Calculated properties

When tetragonal chromium tantalate (CrTaO4) in I4_1md is calculated with r²SCAN (remark: other calculations of this phase find no net moment), the magnetic moment per formula unit is 3.0 μB.
When orthorhombic GaSeCl in Pnnm is calculated with r²SCAN+rVV10, the magnetic moment per formula unit is 0.00 μB.
We ran r²SCAN on NiCu6Sn2 in P3m1 and found that its magnetic moment per formula unit is 0.00 μB.
We ran r²SCAN on hexagonal Zn3CuMg2 in P6_3/mmc and found that its magnetic moment per formula unit is 0.00 μB.